Nb3Cr2Mo4 (P-3m1) was studied in MACE-MPA-0 (machine-learned potential), where its GH equals 71.98 GPa, its Young's modulus E in the Hill approximation equals 198.1 GPa, its C11 equals 353.8 GPa, its C12 equals 196.9 GPa, its C13 equals 238.7 GPa and its C33 equals 338.1 GPa.
Cu4Hg2Si2S4Te3Se (P1) was studied in PET-OMat-S (machine-learned potential), where its GH equals 23.08 GPa, its Young's modulus E in the Hill approximation equals 61.06 GPa, its maximum phonon frequency at Γ (simulation cell) equals 458.2 cm⁻¹, its enthalpy of mixing ΔH_mix from the C2 end members Cu2HgSiS2Se2 and Cu2HgSiS2Te2 equals 5.353 meV/atom, its Poisson's ratio νH in the Hill approximation equals 0.323 and its polycrystalline longitudinal sound velocity equals 3.896 km/s.
Within SevenNet-l3i5 (machine-learned potential), B4PAs2Sb (R3m) is found to have a GH of 66.80 GPa, a Young's modulus E in the Hill approximation of 170.8 GPa, a C11 of 226.8 GPa, a C12 of 89.66 GPa, a C13 of 70.72 GPa and a C33 of 239.2 GPa.
As measured, GeSe2 (amorphous) has a shear modulus of 10 GPa and a Young's modulus of 27.5 GPa. Within DFT (PBEsol), GeSe2 (Fdd2) is found to have a GH of 11.27 GPa, a Young's modulus E in the Hill approximation of 28.11 GPa, a Poisson's ratio νH in the Hill approximation of 0.248, a polycrystalline longitudinal sound velocity of 2.651 km/s, a S-wave velocity of the polycrystalline material of 1.536 km/s and a Debye characteristic temperature from elastic data of 169.7 K.
Within MACE-MPA-0 (machine-learned potential), Mg3La3Sc3CdIn2 (Imm2) is found to have a GH of 22.61 GPa, a Young's modulus E in the Hill approximation of 58.92 GPa, a maximum phonon frequency at Γ (simulation cell) of 207.3 cm⁻¹, an enthalpy of mixing ΔH_mix from the F-43m end members MgLaScIn and MgLaScCd of 0.722 meV/atom, a Poisson's ratio νH in the Hill approximation of 0.303 and a polycrystalline longitudinal sound velocity of 3.994 km/s.
SbNi2GaO6 (R3) was studied in r2SCAN meta-GGA, where its GH equals 93.62 GPa, its Young's modulus E in the Hill approximation equals 243.7 GPa, its C11 equals 344.3 GPa, its C12 equals 154.2 GPa and its C13 equals 136.3 GPa.
LuInF4 (C2/c) was studied in PET-MAD-S 1.6 (machine-learned potential), where its GH equals 15.21 GPa, its Young's modulus E in the Hill approximation equals 34.55 GPa, its Poisson's ratio νH in the Hill approximation equals 0.136, its polycrystalline longitudinal sound velocity equals 2.526 km/s, its S-wave velocity of the polycrystalline material equals 1.640 km/s and its Debye characteristic temperature from elastic data equals 204.7 K.
Within MACE-MPA-0 (machine-learned potential), Cd2GeO4 (I4/mmm) is found to have a GH of 55.86 GPa, a Young's modulus E in the Hill approximation of 148.6 GPa, a C11 of 192.7 GPa, a C12 of 90.72 GPa, a C13 of 130.7 GPa and a C33 of 259.9 GPa.
Ti2V2CN3 (Cmmm) was studied in PET-OMat-S (machine-learned potential), where its GH equals 164.8 GPa, its Young's modulus E in the Hill approximation equals 410.7 GPa, its Poisson's ratio νH in the Hill approximation equals 0.246, its polycrystalline longitudinal sound velocity equals 9.347 km/s, its S-wave velocity of the polycrystalline material equals 5.423 km/s and its Debye characteristic temperature from elastic data equals 851.3 K.
Within PET-OMat-S (machine-learned potential), MnCo2Ge (P4/mmm) is found to have a GH of 87.90 GPa, a Young's modulus E in the Hill approximation of 226.4 GPa, a C11 of 306.4 GPa, a C12 of 73.63 GPa, a C13 of 142.6 GPa and a C33 of 273.3 GPa.
Within SevenNet-l3i5 (machine-learned potential), Co2Pd2Ni3 (R3m) is found to have a GH of 58.80 GPa, a Young's modulus E in the Hill approximation of 160.3 GPa, a C11 of 333.9 GPa, a C12 of 169.0 GPa, a C13 of 94.69 GPa and a C33 of 374.0 GPa.
Within DFT (PBEsol), InGa2Al2Sb5 (I-4m2) is found to have a GH of 27.63 GPa, a Young's modulus E in the Hill approximation of 70.12 GPa, a C11 of 92.50 GPa, a C12 of 21.24 GPa and a C13 of 37.85 GPa.
Within DFT (PBEsol), NbAu5 (Cmmm) is found to have a GH of 33.06 GPa, a Young's modulus E in the Hill approximation of 93.44 GPa, a Poisson's ratio νH in the Hill approximation of 0.413, a polycrystalline longitudinal sound velocity of 3.583 km/s, a S-wave velocity of the polycrystalline material of 1.378 km/s and a Debye characteristic temperature from elastic data of 180.5 K.
CdPb3SeTe3 (R3m) was studied in SevenNet-l3i5 (machine-learned potential), where its GH equals 16.11 GPa, its Young's modulus E in the Hill approximation equals 42.77 GPa, its C11 equals 61.29 GPa, its C12 equals 31.67 GPa, its C13 equals 31.75 GPa and its C33 equals 58.00 GPa.
IrPt4 (I4/m) was studied in PET-OMat-S (machine-learned potential), where its GH equals 70.11 GPa, its Young's modulus E in the Hill approximation equals 192.4 GPa, its C11 equals 330.0 GPa, its C12 equals 202.9 GPa, its C13 equals 218.8 GPa and its C33 equals 317.1 GPa.
GaAl3BAs5 (R3m) (R3m order with 21% unlike pairs) was studied in PET-MAD-S 1.6+D3(BJ) (machine-learned potential), where its GH equals 47.04 GPa, its Young's modulus E in the Hill approximation equals 117.5 GPa, its C11 equals 140.8 GPa, its C12 equals 46.00 GPa, its C13 equals 38.45 GPa and its C33 equals 176.4 GPa.